r2SCAN gives the 99Ru Mössbauer spectrum of RuCu2Zn5 (I4/mmm) a δ<sub>IS</sub> (Ru, rel. to Ru metal) of -0.66 mm/s, a Ru quadrupole coupling constant of 0.08 mm/s, a zz component of the Ru electric-field-gradient tensor in its principal axis system of 1.09 ×10²¹ V/m² and an asymmetry parameter of the electric field gradient at Ru of 0.00.
r2SCAN gives the 99Ru Mössbauer effect in Ho<sub>2</sub>Ru<sub>2</sub>O<sub>7</sub> pyrochlore a δ<sub>IS</sub> (Ru, rel. to Ru metal) of -0.24 mm/s, a Ru quadrupole coupling constant of -1.19 mm/s, a zz component of the Ru electric-field-gradient tensor in its principal axis system of -15.3 ×10²¹ V/m² and an asymmetry parameter of the electric field gradient at Ru of 0.04.
r2SCAN predicts that the 99Ru Mössbauer spectrum of CaNiRu (Imma) has a δ<sub>IS</sub> (Ru, rel. to Ru metal) of 0.20 mm/s, a Ru quadrupole coupling constant of 0.82 mm/s, a zz component of the Ru electric-field-gradient tensor in its principal axis system of 10.6 ×10²¹ V/m² and an asymmetry parameter of the electric field gradient at Ru of 0.16.
r2SCAN predicts that the 99Ru Mössbauer effect in hexagonal Ti<sub>6</sub>RuTe<sub>2</sub> (P-62m) has a δ<sub>IS</sub> (Ru, rel. to Ru metal) of 0.36 mm/s, a Ru quadrupole coupling constant of 1.42 mm/s, a zz component of the Ru electric-field-gradient tensor in its principal axis system of 18.4 ×10²¹ V/m² and an asymmetry parameter of the electric field gradient at Ru of 0.00.